Task: estimate the PBEsol result for Pt$_4$SiGe$_3$ (Pm).
Answer: unit cell volume 126.9 Å³, number of atoms in the cell 8 and volume per atom 15.86 Å³

Q: What does HSE06 give for Cd$_2$Ge$_2$P$_3$Sb (C2)?
A: The volume of the unit cell is 392.0 Å³, the number of formula units Z is 2 and the volume per atom is 24.50 Å³.

Q: What does r²SCAN+rVV10 give for trigonal La₂IrI₂ (P3̄m1)?
A: The volume of the conventional unit cell (Z = 1) is 172.9 Å³.

Task: estimate the LDA result for Ga$_3$AlSbAs$_3$ (Pm).
Answer: volume of the conventional unit cell 190.1 Å³ and number of formula units Z 1

Q: What does r²SCAN+D3(BJ) give for zirconium(IV) fluoride (ZrF$_4$) (P2/c)?
A: The volume of the unit cell (10 atoms) is 120.5 Å³ and the volume per atom is 12.05 Å³.

Q: What does HSE06+D3 give for CdZnSeS (R3m)?
A: The conventional cell volume (hexagonal axes, 12 atoms) is 279.6 Å³.

Q: What does Stillinger-Weber (force field) give for Zn$_8$S$_5$Se$_3$ (P3m1)?
A: The cell volume V is 336.2 Å³, the number of formula units Z is 1 and the volume per atom is 21.01 Å³.

Task: estimate the r²SCAN+rVV10 result for C$_{34}$H$_{30}$N$_4$O$_{12}$ (P$\bar{1}$).
Answer: unit-cell volume 743.2 Å³ and number of atoms in the cell 80

Q: What does MACE-MPA-0 (machine-learned potential) give for HfPt$_8$ (C2/m)?
A: The unit-cell volume (Z = 2) is 288.2 Å³.

Task: estimate the PBEsol result for Sc$_3$RhNi$_2$Sn$_3$ (P$\bar{6}$2m).
Answer: cell volume V (9 atoms) 158.9 Å³

Task: estimate the PBEsol result for Ni (Im-3m).
Answer: volume of the unit cell 20.91 Å³ and number of atoms in the cell 2

Task: estimate the r2SCAN result for kesterite-type copper magnesium tin selenide.
Answer: volume of the unit cell 383.8 Å³ and number of formula units Z 2

Task: estimate the r²SCAN+rVV10 result for YInSe$_2$ (R$\bar{3}$m).
Answer: unit-cell volume (hexagonal axes, Z = 3) 336.2 Å³ and volume per atom 28.02 Å³

Task: estimate the PBEsol result for Nb4PdPt3Ge4 (Pm).
Answer: unit cell volume 188.3 Å³ and number of formula units Z 1

Q: What does BEEF-vdW give for magnesium silicon arsenide (MgSiAs$_2$) (Cm)?
A: The volume of the unit cell is 390.5 Å³ and the number of atoms in the cell is 16.

Q: What does PBE+D3(BJ) give for Ga2AlAsSb2 (P3m1)?
A: The cell volume (Z = 1) is 160.5 Å³ and the volume per atom is 26.74 Å³.

Q: What does PBE give for Ti$_3$VO$_8$ (C2/m)?
A: The conventional cell volume (Z = 2) is 252.4 Å³.

Task: estimate the MACE-MPA-0 (machine-learned potential) result for WAs (I4$_1$md).
Answer: conventional cell volume 128.2 Å³ and number of formula units Z 4

Q: What does PET-OMAD-S (machine-learned potential) give for Sc$_2$InN (Cmcm)?
A: The volume of the unit cell (Z = 4) is 262.1 Å³.

Q: What does PBEsol give for Hf$_6$InBi (Pm$\bar{3}$)?
A: The cell volume (8 atoms) is 170.9 Å³.

Q: What does PBEsol give for titanium monoaluminide (TiAl) (C2/m)?
A: The volume of the conventional unit cell is 127.0 Å³, the number of atoms in the cell is 8 and the volume per atom is 15.87 Å³.

Task: estimate the r2SCAN result for ScTiO (P3m1).
Answer: unit cell volume (Z = 1) 41.01 Å³ and volume per atom 13.67 Å³

Q: What does r2SCAN give for Ca$_6$Al$_7$O$_{16}$F (I$\bar{4}$2d)?
A: The cell volume V (Z = 4) is 1709 Å³.

Q: What does rev-vdW-DF2 give for PbI2 (Cmce)?
A: The unit cell volume is 517.9 Å³ and the number of atoms in the cell is 12.